Q: What does PBEsol give for Au3Cd (space group I4/mmm) (+2% uniaxial strain along [110])?
A: The near-Fermi-level density of states (DOS, window half-width ≈ 0.2 eV) is 0.289 states/eV per atom, the average Fermi velocity is 13.02 10⁵ m/s, the strain energy is 1.636 meV per atom and the uniaxial stress (+ tensile, − compressive) is 1.154 GPa.

Q: What does r2SCAN give for YAgSe2 (space group P-3m1)?
A: The total (electronic + ionic) dielectric constant is 21.9.

Q: What does r²SCAN+rVV10 with HSE06 band edges give for Zn(0001) on top of bixbyite-structured Sc2O3(110)?
A: The n-type SBH is 2.03 eV.

Task: estimate the r2SCAN result for CuPt3Sc2Si4 (space group #115).
Answer: single-crystal elastic constant C11 206 GPa, single-crystal elastic constant C12 108 GPa, single-crystal elastic constant C13 154 GPa, single-crystal elastic constant C33 244 GPa, single-crystal elastic constant C44 58.6 GPa and single-crystal elastic constant C66 53.1 GPa